Task: estimate the r2SCAN + spin-orbit coupling result for mobile electrons in calcium dicarbide-III [No. 12].
Answer: thermopower at 300 K for a doping level of 1e+18 cm⁻³ -491 μV K⁻¹, thermopower at 300 K for a doping level of 1e+19 cm⁻³ -296 μV K⁻¹, thermopower at 300 K for a doping level of 1e+20 cm⁻³ -122 μV K⁻¹ and thermopower at 300 K for a doping level of 1e+21 cm⁻³ -31 μV K⁻¹

Task: estimate the r2SCAN + spin-orbit coupling result for mobile electrons in silver(I) sulfite [No. 14].
Answer: thermopower at 300 K for a doping level of 1e+18 cm⁻³ -666 μV K⁻¹, thermopower at 300 K for a doping level of 1e+19 cm⁻³ -468 μV K⁻¹, thermopower at 300 K for a doping level of 1e+20 cm⁻³ -271 μV K⁻¹ and thermopower at 300 K for a doping level of 1e+21 cm⁻³ -90 μV K⁻¹

Task: estimate the HSE06 + spin-orbit coupling result for valence-band holes in BiAsS3 [No. 62].
Answer: thermopower at 300 K for a doping level of 1e+18 cm⁻³ 620 μV K⁻¹, thermopower at 300 K for a doping level of 1e+19 cm⁻³ 422 μV K⁻¹, thermopower at 300 K for a doping level of 1e+20 cm⁻³ 234 μV K⁻¹ and thermopower at 300 K for a doping level of 1e+21 cm⁻³ 66 μV K⁻¹

Task: estimate the r2SCAN + spin-orbit coupling result for mobile electrons in chromium dinitride [No. 187] (remark: The undoped crystal's own electrons and holes change the coefficient by 10 μV/K or more up to 10¹⁸ per cm³ at 600 K and up to 10²⁰ at 900 K, and the second set's often at heavier doping and lower temperature too. Those values, of which some even have their sign reversed, hang on the gap, and on giving electrons and holes the same relaxation time. r2SCAN usually makes a gap too narrow. HSE06 gives these bands a gap of 0.47 eV).
Answer: thermopower at 300 K for a doping level of 1e+18 cm⁻³ -573 μV K⁻¹, thermopower at 300 K for a doping level of 1e+19 cm⁻³ -376 μV K⁻¹, thermopower at 300 K for a doping level of 1e+20 cm⁻³ -189 μV K⁻¹ and thermopower at 300 K for a doping level of 1e+21 cm⁻³ -65 μV K⁻¹

Task: estimate the HSE06 + spin-orbit coupling result for valence-band holes in potassium hexafluoroniobate(V) [No. 132] (remark: The holes are so heavy that they may hop rather than move in bands, which the calculation assumes).
Answer: thermopower at 300 K for a doping level of 1e+18 cm⁻³ 777 μV K⁻¹, thermopower at 300 K for a doping level of 1e+19 cm⁻³ 579 μV K⁻¹, thermopower at 300 K for a doping level of 1e+20 cm⁻³ 382 μV K⁻¹ and thermopower at 300 K for a doping level of 1e+21 cm⁻³ 197 μV K⁻¹

Task: estimate the r2SCAN + spin-orbit coupling result for valence-band holes in ordered Mg0.5Hg0.5Se [No. 156] (remark: The undoped crystal's own electrons and holes change the coefficient by 10 μV/K or more up to 10¹⁸ per cm³ at 600 K and up to 10¹⁹ at 900 K, and the second set's often at heavier doping and lower temperature too. Those values, of which some even have their sign reversed, hang on the gap, and on giving electrons and holes the same relaxation time. r2SCAN usually makes a gap too narrow. HSE06 gives these bands a gap of 1.03 eV).
Answer: thermopower at 300 K for a doping level of 1e+18 cm⁻³ 464 μV K⁻¹, thermopower at 300 K for a doping level of 1e+19 cm⁻³ 277 μV K⁻¹, thermopower at 300 K for a doping level of 1e+20 cm⁻³ 142 μV K⁻¹ and thermopower at 300 K for a doping level of 1e+21 cm⁻³ 49 μV K⁻¹

Q: What does r2SCAN + spin-orbit coupling give for valence-band holes in ZrGe2F8 [No. 12]?
A: The thermopower at 300 K for a doping level of 1e+18 cm⁻³ is 706 μV K⁻¹, the thermopower at 300 K for a doping level of 1e+19 cm⁻³ is 508 μV K⁻¹, the thermopower at 300 K for a doping level of 1e+20 cm⁻³ is 312 μV K⁻¹ and the thermopower at 300 K for a doping level of 1e+21 cm⁻³ is 136 μV K⁻¹.

Q: What does HSE06 + spin-orbit coupling give for valence-band holes in InMgY [No. 189]?
A: The thermopower at 300 K for a doping level of 1e+18 cm⁻³ is -9 μV K⁻¹, the thermopower at 300 K for a doping level of 1e+19 cm⁻³ is -9 μV K⁻¹, the thermopower at 300 K for a doping level of 1e+20 cm⁻³ is -8 μV K⁻¹ and the thermopower at 300 K for a doping level of 1e+21 cm⁻³ is 23 μV K⁻¹.

Q: What does r2SCAN + spin-orbit coupling give for valence-band holes in Y4Si2O7S3 [No. 141] (remark: The holes are so heavy that they may hop rather than move in bands, which the calculation assumes)?
A: The thermopower at 300 K for a doping level of 1e+18 cm⁻³ is 656 μV K⁻¹, the thermopower at 300 K for a doping level of 1e+19 cm⁻³ is 458 μV K⁻¹, the thermopower at 300 K for a doping level of 1e+20 cm⁻³ is 266 μV K⁻¹ and the thermopower at 300 K for a doping level of 1e+21 cm⁻³ is 90 μV K⁻¹.

Q: What does HSE06 + spin-orbit coupling give for valence-band holes in La2Te4O11 [No. 15]?
A: The thermopower at 300 K for a doping level of 1e+18 cm⁻³ is 573 μV K⁻¹, the thermopower at 300 K for a doping level of 1e+19 cm⁻³ is 375 μV K⁻¹ and the thermopower at 300 K for a doping level of 1e+20 cm⁻³ is 185 μV K⁻¹.

Task: estimate the r2SCAN + spin-orbit coupling result for electrons in HfTiO4 [P21212] (remark: The electrons are so heavy that they may hop rather than move in bands, which the calculation assumes).
Answer: thermopower at 300 K for a doping level of 1e+18 cm⁻³ -736 μV K⁻¹, thermopower at 300 K for a doping level of 1e+19 cm⁻³ -538 μV K⁻¹, thermopower at 300 K for a doping level of 1e+20 cm⁻³ -342 μV K⁻¹ and thermopower at 300 K for a doping level of 1e+21 cm⁻³ -165 μV K⁻¹

Q: What does r2SCAN + spin-orbit coupling give for mobile electrons in AgLaCaF6 [No. 143]?
A: The thermopower at 300 K for a doping level of 1e+18 cm⁻³ is -453 μV K⁻¹, the thermopower at 300 K for a doping level of 1e+19 cm⁻³ is -259 μV K⁻¹, the thermopower at 300 K for a doping level of 1e+20 cm⁻³ is -96 μV K⁻¹ and the thermopower at 300 K for a doping level of 1e+21 cm⁻³ is -23 μV K⁻¹.

Q: What does HSE06 + spin-orbit coupling give for valence-band holes in GaCaSrGeN [No. 11]?
A: The thermopower at 300 K for a doping level of 1e+18 cm⁻³ is 404 μV K⁻¹, the thermopower at 300 K for a doping level of 1e+19 cm⁻³ is 215 μV K⁻¹ and the thermopower at 300 K for a doping level of 1e+20 cm⁻³ is 77 μV K⁻¹.

Q: What does r2SCAN + spin-orbit coupling give for valence-band holes in chalcopyrite cadmium germanium diarsenide (remark: The undoped crystal's own electrons and holes change the coefficient by 10 μV/K or more up to 10¹⁹ per cm³ at 600 K and up to 10¹⁹ at 900 K, and the second set's often at heavier doping and lower temperature too. Those values, of which some even have their sign reversed, hang on the gap, and on giving electrons and holes the same relaxation time. r2SCAN usually makes a gap too narrow. HSE06 gives these bands a gap of 0.52 eV)?
A: The thermopower at 300 K for a doping level of 1e+18 cm⁻³ is 300 μV K⁻¹, the thermopower at 300 K for a doping level of 1e+19 cm⁻³ is 163 μV K⁻¹, the thermopower at 300 K for a doping level of 1e+20 cm⁻³ is 89 μV K⁻¹ and the thermopower at 300 K for a doping level of 1e+21 cm⁻³ is 39 μV K⁻¹.

Q: What does HSE06 + spin-orbit coupling give for mobile electrons in AlScCO [No. 166]?
A: The thermopower at 300 K for a doping level of 1e+18 cm⁻³ is -560 μV K⁻¹, the thermopower at 300 K for a doping level of 1e+19 cm⁻³ is -363 μV K⁻¹, the thermopower at 300 K for a doping level of 1e+20 cm⁻³ is -179 μV K⁻¹ and the thermopower at 300 K for a doping level of 1e+21 cm⁻³ is -39 μV K⁻¹.

Task: estimate the HSE06 + spin-orbit coupling result for mobile electrons in GaInZn2O5 [No. 194].
Answer: thermopower at 300 K for a doping level of 1e+18 cm⁻³ -313 μV K⁻¹ and thermopower at 300 K for a doping level of 1e+19 cm⁻³ -136 μV K⁻¹